crystal	space group	theory	remark	result
monoclinic BeV$_{2}$O$_{6}$	C2	r2SCAN+U	-	D$_{calc}$ 2.74 g/cm^3; formation energy with respect to competing phases 0 meV atom⁻¹
non-crystalline In–Al–Si–O (22.2 at.% In, 15.4 at.% Al, 2 at.% Si and 60.4 at.% O)	-	r2SCAN+rVV10	a learned potential made the glass	material density 5.327 g/cm^3; Young modulus 120.302 GPa; cation coordination number (mean) 5.071; mean bond length 2.013 Å; formation energy relative to the pure elements -2.401 eV atom⁻¹